crystal; symmetry; theory; net moment of the non-4f electrons [μB per formula unit]
NdCrB4; Pbam, orthorhombic; DFT (r2SCAN); 0.00
Ho3Mn3Ga2Si; P-62m, hexagonal; DFT (r2SCAN); 0.00